With r2SCAN+rVV10, we obtain for LaCeCu<sub>2</sub>Bi<sub>2</sub>Sb<sub>2</sub> in P4mm a La 5d partial density of states at the Fermi level per eV per La atom of 0.21, a La 4f partial density of states at the Fermi level per eV per La atom of 0.086, a Ce 5d partial density of states at the Fermi level per eV per Ce atom of 0.19, a Ce 4f partial density of states at the Fermi level per eV per Ce atom of 0.96, a Cu 3d partial density of states at the Fermi level per eV per Cu atom of 0.071 and a Bi 6s partial density of states at the Fermi level per eV per Bi atom of 0.037.
Calculations on Hg2F5 in P-1 with DFT-r2SCAN yield a splitting between the top valence band and the next same-spin band of 0.01 eV.
Calculations on LaPd<sub>5</sub>InP<sub>2</sub> in P4/mmm with DFT-r2SCAN yield a real part of the dielectric function at 633 nm of -7.0 and an absorptive part ε<sub>2</sub> of the complex permittivity for 633 nm light of 19.
With r2SCAN+rVV10, we obtain for ordered CrSe<sub>0.5</sub>S<sub>1.5</sub> in P3m1 (at T = 600 K) a median velocity of phonons carrying heat along the best-conducting direction of 2.9 km s⁻¹ and a median lifetime of the phonons responsible for heat conduction along the easiest heat-flow direction of 9.1 ps.